{"compound": "triclinic Fe3MnO24P6V2", "space_group": "P1", "method": "r2SCAN+U", "effective mass of electrons [m₀]": 13.00}
{"compound": "Ni2CoSi", "space_group": "P21/m", "method": "r2SCAN", "principal component of the electric field gradient at the cobalt site [×10²¹ V/m²]": 2.71, "EFG asymmetry parameter η at the Co site": 0.23, "Co NQCC (absolute value) [MHz]": 27.5, "position of the highest-frequency peak in the cobalt NQR spectrum [MHz]": 5.86, "principal component of the electric field gradient at the silicon site [×10²¹ V/m²]": 2.70, "EFG asymmetry parameter η at the Si site": 0.96}
{"compound": "orthorhombic Co2Ta3Ti", "space_group": "Fmm2", "method": "r2SCAN", "Ti 3d partial density of states at the Fermi level per eV per Ti atom": 0.95, "Ta 5d partial density of states at the Fermi level per eV per Ta atom": 0.73, "Co 3d partial density of states at the Fermi level per eV per Co atom": 0.58}
{"compound": "rhombohedral GeLa2Te", "space_group": "R-3m", "method": "r2SCAN+rVV10", "Drude plasma energy ħΩ_p [eV]": 0.93, "√⟨v_F²⟩ [×10⁵ m/s]": 3.69, "figure of merit ρ0λ [×10⁻¹⁶ Ω m²]": 229, "plasma frequency along the direction where it is lowest [eV]": 0.80, "maximum plasma frequency [eV]": 0.99, "best-axis ρλ [×10⁻¹⁶ Ω m²]": 207}